Calculated properties

Calculations on a dilute solid solution of copper in AlZr2C MAX phase (#194) with DFT-r2SCAN yield a change of volume by one atom of Cu of -2.3 Å³.